Computed values

formula & symmetry & functional & calculated difference between the minimum direct gap and the fundamental gap with the optimally tuned hybrid functional [eV] \\
\hline
ordered Mg$_{0.5}$Zn$_{0.5}$S & Pna2$_1$ & an optimally tuned hybrid (PBE-based, with a spin-orbit correction) & 0.00 \\
KAgO & I4/mmm & an optimally tuned hybrid (PBE-based, with a spin-orbit correction) & 0.00 \\
dolomite-type MgSn(BO$_3$)$_2$ & - & an optimally tuned hybrid (PBE-based, with a spin-orbit correction) & 0.08 \\